Computed values

| compound | symmetry | case | theory | remark | surface formation energy [J/m^2] | observed |
|---|---|---|---|---|---|---|
| Y₂NS | R3̄m, no. 166 | (0001) facet, a half-occupied layer of S termination above Y | r²SCAN | - | 1.62 | - |
| α-alumina | R3̄c, no. 167 | (011̄2) facet | r²SCAN | - | 1.94 | Al2O3 (R-3c): mean surface energy = 1 J/m² (from equilibrium with liquid nickel, sessile drop) |
| GdZn₇TiV₁₅O₄₈ | P1, no. 1 | (101) facet | r²SCAN | - | 0.63 | - |
| Ti3Rh2Au2 | I4/mmm | (001) surface | r²SCAN | - | 0.89 | - |
| BaSrYCu₄O₈ | Amm2, no. 38 | (106) facet | r²SCAN | - | 0.95 | - |
| Hf₂Ni₃Si₄ | Cmce, no. 64 | (101) facet, Hf termination above Si | r²SCAN | - | 1.80 | - |
| C₅H₉Cl₅MoNO₂ | P2₁, no. 4 | (100) facet, H termination above H, a half-occupied layer of H, 2 C, a half-occupied layer of H, OH and Cl | r²SCAN+rVV10 | - | 0.17 | - |
| Sc₃Zn₄Al₂ | C2/m, no. 12 | (110) facet, 7.7 Å film | GGA-PBEsol | - | 1.69 | - |
| scheelite gadolinium vanadate | - | (123) facet | r²SCAN | - | 1.05 | - |
| Hf₂Zr₂C₃ | C2/m, no. 12 | (001) facet, Hf termination above C | r²SCAN | - | 2.23 | - |
| Sr₂FeTaO₆ | P2₁/c, no. 14 | (111) facet | r²SCAN+U | - | 1.32 | - |
| Rh₅Sn | C2/m, no. 12 | (010) facet, 5.8 Å film | r²SCAN | - | 2.13 | - |
| Hf₂CN | R3̄m, no. 166 | (0001) facet, a half-occupied layer of N termination above Hf | r²SCAN | - | 2.87 | - |
| Y₄Ir₂Pd | R3̄m, no. 166 | (101̄1) facet, 8.2 Å film | optB88-vdW | doubtful: it includes the strain energy of another functional's geometry | 1.49 | - |
| Sr3PdCu | P21/m | (010) surface, 8.3 Å film | r²SCAN+rVV10 | - | 0.76 | - |
| B2 MnNi | Pm-3m | (110) surface, ending in MnNi over MnNi | r²SCAN | - | 2.03 | - |
| Sr₄Ti₃GeO₁₂ | P4/mnc, no. 128 | (110) facet | r²SCAN | - | 1.26 | - |
| POClF2 | Pnma | (100) surface | r²SCAN+rVV10 | - | 0.12 | - |
| Hg₃STe₂ | I4̄m2, no. 119 | (100) facet, 6.7 Å film | PET-OMat-S (machine-learned potential) | - | 0.12 | - |
| Cs2PtCl4 | P4/mmm | (111) surface, ending in Cl over Cs2PtCl2 | r²SCAN+rVV10 | - | 0.20 | - |
| RbCd(SCN)₃ | P2₁/c, no. 14 | (001) facet | r²SCAN | - | 0.16 | - |
| Ni₄Si₅ | P6₃/mmc, no. 194 | (101̄3) facet, no spin | r²SCAN | - | 1.60 | - |
| LiGaSiSe₄ | I4̄, no. 82 | (112) facet | r²SCAN+rVV10 | - | 0.69 | - |
| NaMo₂O₄ | P1̄, no. 2 | (001) facet | r²SCAN | - | 0.60 | - |
| MoNiP | P6̄2m, no. 189 | (213̄1) facet, no spin | r²SCAN | - | 2.05 | - |
| potassium tetraselenoantimonate | R3c, no. 161 | (011̄2) facet | r²SCAN+rVV10 | - | 0.38 | - |
| Ir4B3H | I4/mcm | (100) surface | GGA-PBEsol | perhaps lowered by a distortion | 0.37 | - |
| La2OS2 | P21/c | (100) surface | r²SCAN | - | 0.80 | - |
| nickel metavanadate | C2/c, no. 15 | (110) facet | r²SCAN+U | - | 0.40 | - |
| EuYBiAuO₆ | P1̄, no. 2 | (110) facet | r²SCAN | - | 0.63 | - |
| Sc₃HfTc₂Al₂ | Pn3̄m, no. 224 | (110) facet | r²SCAN | - | 1.85 | - |
| Co₃Ni | Pm3̄m, no. 221 | (111) facet, 10.0 Å film | rev-vdW-DF2 | doubtful: it includes the strain energy of another functional's geometry | 2.46 | - |